Simulation summary

PBE predicts that monoclinic Sn2Ge3Si3 (Pm, #6) has a conventional cell volume of 201.4 Å³, a number of formula units Z of 1 and a volume per atom of 25.17 Å³. PBEsol gives Ir (Cmcm) a volume of the unit cell of 56.59 Å³ and a number of atoms in the cell of 4. r²SCAN predicts that monoclinic RbThBS4 (P2_1/m, #11) has a unit-cell volume (Z = 2) of 340.2 Å³. r²SCAN predicts that tetragonal LiSrN (lithium strontium nitride) (P4_2/mmc, #131) has a unit cell volume (Z = 2) of 107.9 Å³ and a volume per atom of 17.99 Å³.